DFT results

crystal & space group & functional & colour CIELAB (L*) & colour CIELAB (a*) & colour CIELAB (b*) & colour CIELAB (C*) \\
\hline
Zr6CON & P42nm & r2SCAN & 71 & 1 & 1 & 1 \\
Co$_{2}$HfIn & Fm-3m, #225 & r2SCAN & 73 & 1 & -4 & 4 \\